Computed values

## Zn3CoAl8O16 (P-4m2, tetragonal)
r2SCAN+U results
rms displacement at 298 K (Zn, c): 0.064 Å
rms displacement at 298 K (Zn, perpendicular to c): 0.064 Å
rms displacement at 298 K (Co, c): 0.062 Å
rms displacement at 298 K (Co, perpendicular to c): 0.062 Å
rms displacement at 298 K (Al, c): 0.058 Å
rms displacement at 298 K (Al, perpendicular to c): 0.057 Å

## C8H6BrN3O2 (P-1)
r2SCAN+rVV10 results
nearest neighbours (H–N): 1.04 Å
nearest neighbours (C–H): 1.08 Å
nearest neighbours (C–O): 1.21 Å
nearest neighbours (C–N): 1.32 Å
nearest neighbours (C–C): 1.38 Å
nearest neighbours (C–Br): 1.89 Å

## ScTaC2 (R3m, rhombohedral)
DFT (PBEsol) results
volume: 11.9 Å³ per atom

## β-indium monoselenide, In 3d5/2 core level
HSE06 hybrid DFT results
binding energy from the valence band top: 441.73 eV

## K2NaMoF6 (Fm-3m, cubic)
r2SCAN+U results
remark: has imaginary modes; without LO-TO splitting
highest zone-center phonon: 558 cm⁻¹

## CuNi2(PO4)2 (P-1, triclinic)
r2SCAN+U results
elastic constant (C44): 60.8 GPa
elastic constant (C55): 44.9 GPa
elastic constant (C66): 49.1 GPa
elastic constant (C14): -19.1 GPa
elastic constant (C15): 24.6 GPa
elastic constant (C16): 4.9 GPa

## chalcopyrite silver gallium selenide, interstitial Ag
r2SCAN with HSE06 band edges results
transition level above valence band (+1/0): 1.39 eV
transition level below conduction band (+1/0): 0.01 eV

## TlCdMoF6 (P-31c)
r2SCAN+U results
energy above hull: 41 meV/atom
density: 5.18 g/cm³
formation energy with spin-orbit coupling: -2.460 eV/atom

## CsGdW2O8 (P-3m1)
r2SCAN meta-GGA results
volume: 21.9 Å³ per atom

## RbLiZnF6 (P312)
HSE03 results
lowest optical phonon at the zone centre (negative if imaginary): -273.4 cm⁻¹

## wurtzite GaAs (P63mc), +4.5% shear strain between [0001] and [11-20]
HISS results
lowest optical phonon at the zone centre (negative if imaginary): 66.03 cm⁻¹

## NaMnI4 (C2/m, monoclinic)
r2SCAN+U+rVV10 results
sizes of spin moments (with spin-orbit coupling, Mn): 4.39 μB
net spin moment (with spin-orbit coupling): 4.15 μB per formula unit

## Ca2NiRhSi2 (P-4m2, tetragonal)
r2SCAN meta-GGA results
mean Bader charge (Ca): 1.32 e
mean Bader charge (Ni): -0.40 e
mean Bader charge (Rh): -1.23 e
mean Bader charge (Si): -0.51 e

## gallium antimonide-I
r2SCAN meta-GGA results
volume: 28.8 Å³ per atom

## PtAu2Sn3 (R-3c, rhombohedral)
r2SCAN meta-GGA results
states at Fermi level with spin-orbit coupling: 0.34 per eV per atom

## LaScNpO6 (P-31c, trigonal)
r2SCAN meta-GGA results
bulk over shear modulus: 2.63
longitudinal sound speed: 5.42 km/s
transverse sound speed: 2.72 km/s
mean sound speed: 3.05 km/s
Debye temperature: 369 K
minimum lattice thermal conductivity: 1.0 W/(m K)